Calculated properties

We ran r2SCAN meta-GGA on ZnSeO4 (Pmn21) and found that its E above hull is 39 meV/atom, its atomization energy per atom is 3.56 eV atom⁻¹ and its ρ<sub>calc</sub> is 4.93 g cm⁻³.